{"compound": "cubic TaIr₃(100) on a tetragonal BaSrTi₂O₆(110) [perovskite (100)] substrate", "method": "r2SCAN+rVV10", "remark": "this method failed a lab check: work of separation", "interfacial work of separation [J m-2]": 3.71}
{"compound": "orthorhombic NdScO₃(100) on a cubic CdTe(110) substrate", "method": "r2SCAN+rVV10", "interfacial work of separation [J m-2]": 0.500, "shortest film–substrate distance [Å]": 2.21, "interface dipole potential step ΔV [eV]": -0.650}
{"compound": "rhombohedral ZnPdF₆(011̄2) on a cubic K₂Se(111) substrate", "method": "r2SCAN+rVV10", "interfacial work of separation [J m-2]": 2.83, "shortest film–substrate distance [Å]": 2.46, "interface dipole potential step ΔV [eV]": 6.13}
{"compound": "tetragonal BaHI(001) on a cubic Ge(111) substrate", "method": "r2SCAN+rVV10", "interfacial work of separation [J m-2]": 0.476, "shortest film–substrate distance [Å]": 2.84, "interface dipole potential step ΔV [eV]": -0.596}